First-principles data

monoclinic Fe2SiO4 (space group C2/m) by DFT (r2SCAN) -> bulk modulus B0 167 GPa; vs experiment: Fe2SiO4 (ahrensite, Fd-3m): bulk modulus = 203 GPa (adiabatic, ultrasonic interferometry)
ScB12 (111) grown on Bi2Se3 (0001) by r2SCAN+rVV10 -> shortest distance across the interface 2.02 Å, interface dipole potential 0.12 eV
monoclinic SrAs3 (space group C2/m) by r2SCAN + SOC (remark: The undoped crystal's own electrons and holes change the coefficient by 10 μV/K or more up to 10²⁰ per cm³ at 300 K, up to 10²⁰ at 600 K and up to 10²⁰ at 900 K, and the second set's often at heavier doping and lower temperature too. Those values, of which some even have their sign reversed, hang on the overlap, and on giving electrons and holes the same relaxation time. r2SCAN can close a real gap) -> zero-doping Seebeck coefficient at 300 K in the third most conductive principal direction 8 μV K⁻¹, zero-doping Seebeck coefficient at 600 K in the third most conductive principal direction -34 μV K⁻¹, zero-doping Seebeck coefficient at 900 K in the third most conductive principal direction -73 μV K⁻¹
Ga4In3P5As2 (space group R3m), +1.5% biaxial strain in the (0001) plane by PET-MAD-S 1.6 (machine-learned potential) -> E_strained − E_unstrained 4.640 meV atom⁻¹, average in-plane stress (tensile positive) 2.085 GPa
MgHgSeS (space group R3m), (11-20) surface by r2SCAN+rVV10 -> surface energy γ 0.47 J m⁻²
Ba2Pd2Ga (space group R-3m) by r2SCAN+rVV10 -> bare Drude plasma energy 3.78 eV, minimum unscreened plasma energy over polarizations 1.88 eV, energy of the lowest plasmon mode 6.91 eV, −Re(ε)/Im(ε) at a wavelength of 633 nm 0.32, αs (opaque sample) 45 %, VLT (10 nm film) 47 %
triclinic Ba(AsF6)2 (space group P1) by DFT (r2SCAN) (remark: signs depend on the cell's orientation) -> NLO coefficient d22 0.40 pm/V, NLO coefficient d16 -0.27 pm/V, NLO coefficient d14 -0.15 pm/V, NLO coefficient d23 -0.02 pm/V, NLO coefficient d33 -0.02 pm/V, NLO coefficient d32 -0.01 pm/V
BiAsO4 (space group I41/a) by r2SCAN shifted to the HSE06 gap + SOC -> real part of the refractive index at 589 nm with the electric field perpendicular to c 2.30, c-axis refractive index at 589 nm 2.27; vs experiment: refractive index = 2.2 (β, at 589 nm, only one index listed)
Al2SnTe (space group I-42d) by hybrid DFT (HSE06) -> theoretical energy gap 1.66 eV
rhombohedral Sr2N (space group R-3m) by DFT (r2SCAN) -> ρ 3.52 g/cm³, E_hull (compound itself excluded from the hull) -95 meV atom⁻¹, E_coh 3.48 eV atom⁻¹, Fermi-level density of states 0.29 per eV per atom; vs experiment: density = 3.547 g/cm³ (X-ray)
La2Pd5Sn2 (space group P4/mmm) by DFT (r2SCAN) -> bare Drude plasma energy 4.10 eV, energy of the lowest plasmon mode 11.41 eV, −Re(ε)/Im(ε) at a wavelength of 633 nm 0.15, αs (opaque sample) 45 %, VLT (10 nm film) 32 %, hyperbolic window width 0.00 eV
rhombohedral MnSnBr6 (space group R-3) by PET-OMat-S (machine-learned potential) -> formation energy per atom -0.79 eV atom⁻¹
amorphous Al21.6B18.4O60 by r2SCAN+rVV10 (remark: a learned potential made the glass) -> mean Born charge of Al 2.79 e, mean Born charge of B 2.21 e, mean Born charge of O -1.68 e
tetragonal Ag5ZnGa (space group P4/mmm) by DFT (r2SCAN) -> ρλ along the worst axis 10.9 ×10⁻¹⁶ Ω m²
triclinic Mg4TiN4 (space group P-1), Al dopant on a Ti site (Al_Ti), at the chemical potential limit most favorable to the defect by r2SCAN with HSE06 band edges (remark: further charges may be stable) -> E_form at the VBM (q = 0) 1.38 eV, E_form at the VBM (q = -1) 2.31 eV
CaHfTi2O7 (space group P-1), self-trapped hole by DFT (r2SCAN) -> stabilisation energy of the self-trapped state 0.81 eV, height of the level above the top of the valence band 2.24 eV, energy cost of the lattice distortion 1.43 eV
monoclinic Ru2Ir2Si3P (space group P21/c) by DFT (r2SCAN) -> atomic volume 13.6 Å³ per atom
trigonal Ba3EuTa2O9 (space group P-3m1) by DFT (r2SCAN) -> Fermi-level density of states g(EF) in the presence of SOC 0.37 per eV per atom
orthorhombic YIrC2 (space group Amm2) by DFT (r2SCAN) -> Y-site Vzz -0.75 ×10²¹ V/m², C-site Vzz -3.50 ×10²¹ V/m², electric field gradient asymmetry η at the carbon nucleus 0.60
orthorhombic KCuThSeS2 (space group Cmcm) by r2SCAN+rVV10 -> formation energy relative to the convex hull 5 meV atom⁻¹, E_coh 5.00 eV atom⁻¹, ρ 5.12 g/cm³, SOC-corrected formation energy -1.626 eV atom⁻¹
CaLaNi2 (space group Amm2) by DFT (r2SCAN) -> modulus of rigidity (G) 19.5 GPa, Young's modulus of elasticity 51.1 GPa, Poisson's coefficient ν 0.31, ρ 5.51 g/cm³, bulk modulus of elasticity 43.8 GPa, universal anisotropy index (5G_V/GR + KV/KR − 6) 0.42
Sc5Zr5As6 (space group Amm2) by DFT (r2SCAN) -> modulus of rigidity (G) 67.2 GPa, Young's modulus of elasticity 169 GPa, Poisson's coefficient ν 0.25, ρ 6.01 g/cm³, bulk modulus of elasticity 114 GPa, universal anisotropy index (5G_V/GR + KV/KR − 6) 0.13
rhombohedral CdAlAsSe (space group R3m) by DFT (r2SCAN) -> cell parameter a 4.120 Å, unit-cell edge length c 20.74 Å, ρ 4.793 g/cm³, ⟨dNN⟩ 2.482 Å, shortest Se nearest-neighbour distance 2.419 Å, longest Se bond length in the first coordination shell 2.651 Å
trigonal WTi2S6 (space group P-31m) by SCAN (remark: doubtful) -> spin polarization near EF 52.70 %